Simulation summary

formula	symmetry	theory	remark	result
BaLaAsO	Pmc21	r2SCAN+rVV10	elastically unstable	C11 77.0 GPa; C12 39.5 GPa; C13 24.6 GPa; C22 65.5 GPa; C23 29.7 GPa; C33 96.1 GPa
Sr5Al2As6	Pbam	r2SCAN+rVV10	-	C44 33.4 GPa; C55 33.6 GPa; C66 33.1 GPa
Ba6Zn2Ga	Fmmm	r2SCAN+rVV10	-	C44 6.7 GPa; C55 13.3 GPa; C66 6.8 GPa
BaAlH5	Pna21	r²SCAN	-	C44 23.7 GPa; C55 35.7 GPa; C66 28.9 GPa
BaIn(BF4)F2	P1	r²SCAN	-	C45 -0.7 GPa; C46 -1.5 GPa; C56 2.6 GPa
Mg2Rh3Sb	P-3m1	r²SCAN	-	C11 268 GPa; C12 104 GPa; C13 93.1 GPa; C33 280 GPa; C44 64.9 GPa; C14 -16.2 GPa
La2Ni3IrSn4	P-4m2	r²SCAN	-	C11 168 GPa; C12 56.4 GPa; C13 91.0 GPa; C33 155 GPa; C44 36.4 GPa; C66 39.0 GPa
Sr2Zn3O5	Immm	r²SCAN	-	C44 95.7 GPa; C55 39.1 GPa; C66 54.7 GPa